Computed values

AuCuS4 (P2/c, no. 13) was studied in PBEsol, where its conventional cell volume (12 atoms) equals 218.1 Å³.
Ba3Rh2Zn (P2_1/c, no. 14) was studied in r2SCAN, where its conventional cell volume equals 751.4 Å³ and its number of formula units Z equals 4.